| crystal | symmetry | system | theory | remark | E_vac − E_VBM [eV] |
|---|---|---|---|---|---|
| H3O8VY3 | P2_1/m | (001) surface, terminated by 2 O over 3 H, from the bulk band edges | HSE06 | - | 4.83 |
| Br2ORb4 | I4/mmm | (100) surface, 13.5 Å film | HSE03 | - | 2.81 |
| FLaO3Si | P-62c | (10-12) surface, terminated by F over SiO2, from the bulk band edges | HSE06 | - | 8.14 |
| Mn2TiO4 | P4322 | (100) surface, ending in half a plane of O over Mn3Ti, from the bulk band edges | r2SCAN+U | - | 5.16 |
| O5TaV | P4/n | (100) surface, terminated by O over O and TaVO, from the bulk band edges | r2SCAN | - | 8.09 |
| Br3InMg | Pnma | (001) surface, terminated by Br over In, from the bulk band edges | HSE06 | - | 5.93 |
| CuLaOS | P4/nmm | (101) surface, terminated by La over CuO, from the bulk band edges | r2SCAN | - | 2.68 |
| Na2O8P2V | P2_1/c | (110) surface, terminated by O over O and O, from the bulk band edges | r2SCAN+U | - | 7.19 |
| RbCaCl3 | P4/mbm | (101) surface, 4.4 Å film | LDA | - | 6.85 |
| CdKSnTe4Tl | I222 | (010) surface, 12.6 Å film | PBEsol | - | 5.48 |
| Br2Li4O | I4/mmm | (100) surface, 7.8 Å film | rMS-RPBEl | - | 5.67 |
| La2TiO5 | Pnma | (101) surface, ending in O over Ti, from the bulk band edges | HSE06 | - | 6.49 |
| F3Yb | - | film, in (010) orientation,, about 10 Å thick | r2SCAN | 4f levels left out | 9.72 |
| InS2Sc | R-3m | (0001) surface | r2SCAN+rVV10 | - | 4.70 |
| Y2Mo3O12 | Pba2 | (001) surface, ending in O over Mo and O, from the bulk band edges | r2SCAN | - | 9.16 |
| serrabrancaite (MnPO4·H2O) | - | (001) surface, terminated by half a plane of Mn over O, from the bulk band edges | HSE06 | - | 8.47 |
| PtS6SnTi | Cm | freestanding sheet, 1 layer | rVV10 | - | 6.30 |
| Cu2O5Sr3 | Immm | (112) surface, terminated by Cu over O, from the bulk band edges | r2SCAN | - | 4.77 |
| GaN4PZn2 | I-4 | (001) surface, terminated by half a plane of N over ZnGa, from the bulk band edges | r2SCAN | - | 5.60 |
| Al2AsSb | P-4m2 | (001) surface, terminated by half a plane of Al over Sb, from the bulk band edges | HSE06 | - | 5.40 |
| CaZn2Sb2 | P-3m1 | (10-11) surface, ending in Zn over Sb, from the bulk band edges | r2SCAN+rVV10 | - | 3.85 |
| Cu2InAlSeS3 | P1 | (100) surface, ending in S over Al, from the bulk band edges | r2SCAN | - | 5.46 |
| Ga2InPSb2 | Cm | (010) surface, 8.5 Å film | PBEsol | - | 4.72 |
| Hg2MgSe4Zn | I-42m | (001) surface | r2SCAN | - | 5.78 |